DFT results

formula	space group	system	functional	result	lab value
Ba2HfO4	Pbam	holes	HSE06 with spin–orbit coupling	largest ratio of power factor to scattering time at 300 K 19 ×10¹⁰ W/(m K² s); largest ratio of power factor to scattering time at 600 K 28 ×10¹⁰ W/(m K² s); largest ratio of power factor to scattering time at 900 K 31 ×10¹⁰ W/(m K² s)	-
Mg4Ni3Cu	P4/mmm	-	DFT-r2SCAN	width of the energy range where the principal components of Re ε differ in sign 0.00 eV; average imaginary part of the interband relative permittivity (800–2500 nm) 30	-
HfCrRuAl	F-43m	-	PBEsol+DMFT	maximum long-time d-shell magnetic moment in the paramagnetic phase 3.073 μB; instantaneous d-shell moment (maximum over sites) 3.369 μB	-
BiScSe3	P21/m	-	DFT-HSE06	theoretical E_gap 1.48 eV	-
Pt6CuGa	P4/mmm	-	DFT-r2SCAN	plasma frequency ωp 5.71 eV; vF,rms 4.19 ×10⁵ m/s; ρ·λ 7.09 ×10⁻¹⁶ Ω m²; min. plasma freq. 5.68 eV; highest plasma frequency ωp in any direction 5.76 eV; resistivity scaling figure of merit ρλ for the best axis 6.97 ×10⁻¹⁶ Ω m²	-
Y7ScO12	C2/c	at T = 600 K	DFT-r2SCAN	median mean free path (MFP) of heat-conducting phonons 43 nm; median heat-carrier speed 3.4 km s⁻¹; median relaxation time of heat-carrying phonons 8.7 ps	-
ordered In0.5Al0.5N	I-42d	-	DFT-HSE06	theoretical direct band gap 2.54 eV; theoretical band gap including spin-orbit coupling 2.54 eV	In0.5Al0.5N (alloy, wurtzite, P63mc): optical gap 2.56 eV (film, sputtered on sapphire, degenerate n-type 10^20-10^21 cm-3, Burstein-Moss shifted)
Sr2RhSn2	C2/m	-	DFT-r2SCAN	L* 73; a* value 0.00; b* (CIELAB color) 3; C* 3	-
Ag6Ga2Sn	C2/c	-	DFT-r2SCAN	electron occupation of the 4d subshell per silver atom 9.8; silver 4d band centre (filled states only, Fermi level at zero) -5.15 eV; electron occupation of the 4s subshell per gallium atom 1.5; gallium 4s band centre (filled states only, Fermi level at zero) -6.31 eV; electron occupation of the 4p subshell per gallium atom 2.5; gallium 4p band centre (filled states only, Fermi level at zero) -3.36 eV	-
PuMo2Si2C	P4/mmm	-	DFT-r2SCAN	minimum molybdenum–carbon bond distance d_min 2.10 Å; smallest silicon–silicon separation d_min 2.35 Å; minimum plutonium–carbon bond distance d_min 2.66 Å	-
KNaZnO2	C2/c	(1 1 0) surface, film thickness 9.7 Å	DFT-PBEsol	surface electron affinity χ 1.44 eV	-
RbAcTa2O7	P4/mmm	-	DFT-r2SCAN	C11 255 GPa; C12 14.6 GPa; C13 50.3 GPa; C33 101 GPa; C44 5.2 GPa; C66 69.3 GPa	-